Crystal, Space group, System, Functional, Net moment [μB per atom]
ErFe₂Si₂, "I4/mmm, no. 139", biaxially strained by -2% in the (001) plane, MS-B86bl, 0.88